Calculations on HoPd2Sn [Fm-3m] with r²SCAN (remark: 4f levels left out) yield an energy above the convex hull of 9 meV/atom, a DOS at EF of 0.45 per eV per atom, an unrenormalized Sommerfeld coefficient γ0 of 4.20 mJ/(mol K²), a crystal density of 10.89 g cm⁻³ and a spin-orbit-corrected formation energy per atom of -0.912 eV atom⁻¹.
Calculations on MgCo4Ge6 [I-42m] with PBEsol+DMFT yield a Sommerfeld coefficient γ of 10.56 mJ/(mol K²).